Computed values

| compound | symmetry | functional | result |
|---|---|---|---|
| R3m Ga3PO7 (11-20)/F-43m silicon carbide (100) interface | - | r2SCAN+rVV10 | work of separation 3.32 J/m²; shortest distance across 1.59 Å; interface dipole 0.11 eV |
| Ba2Fe3O7 | I-4 | r2SCAN | largest atomic moment 3.50 μB; magnetisation 0.00 T; lead of parallel spins over the best other order -461 meV per magnetic atom |